ZnCd3O4 (R32) was studied in r2SCAN+rVV10, where its cell volume (hexagonal axes) equals 1310 Å³ and its number of formula units Z equals 9.

ZnKSb (P-6m2) was studied in HSE06, where its cell volume equals 96.61 Å³ and its number of formula units Z equals 1.

Within PBE, GaFeDy3Se7 (P6_3) is found to have a cell volume (24 atoms) of 564.5 Å³.

Within BEEF-vdW, B1 magnesium oxide is found to have a cell volume of 78.08 Å³ and a number of formula units Z of 4.

AuPt (R-3m) was studied in PBEsol, where its cell volume (hexagonal axes, 6 atoms) equals 95.60 Å³.

Within HSE06, MnHg2CdS4 (Cm) (remark: not the ground state) is found to have a cell volume of 398.8 Å³ and a number of atoms in the cell of 16.

Within PET-OMat-S (machine-learned potential), spinel In2NiO4 is found to have a cell volume of 741.4 Å³ and a number of atoms in the cell of 56.

AlWTi2 (P4/mmm) was studied in optPBE-vdW, where its cell volume equals 65.28 Å³ and its number of atoms in the cell equals 4.

MoP2S2 (P3m1) was studied in r2SCAN+rVV10, where its cell volume equals 97.05 Å³, its number of atoms in the cell equals 5 and its volume per atom equals 19.41 Å³.

titanium disulfide (TiS2) (P4_2/nmc) was studied in MACE-MPA-0+D3(BJ) (machine-learned potential), where its cell volume equals 145.9 Å³ and its number of atoms in the cell equals 6.

ZnMg5Cl12 (C2/m) was studied in r2SCAN+rVV10, where its cell volume equals 788.4 Å³, its number of atoms in the cell equals 36 and its volume per atom equals 21.90 Å³.

Within r2SCAN, Al4Cu3BiO12 (Im-3) is found to have a cell volume (Z = 2) of 366.8 Å³.